{"compound": "Y2CrZnAs2O2", "space_group": "P-4m2, no. 115", "method": "r2SCAN", "volume of the unit cell [Å³]": 137.8, "number of formula units Z": 1}